Mn$_2$NiPt$_9$ (P4/mmm) was studied in DFT (r2SCAN), where its magnetic moment equals 0.92 μB per atom.

Within r2SCAN+rVV10 with HSE06 band edges, a Be vacancy defect (Vac$_{\mathrm{Be}}$) in ZnBeTe$_2$ (Pmn2$_1$) (remark: further charges may be stable) is found to have a unpaired electrons (charge -1) of 1 and a unpaired electrons (charge -2) of 0.00.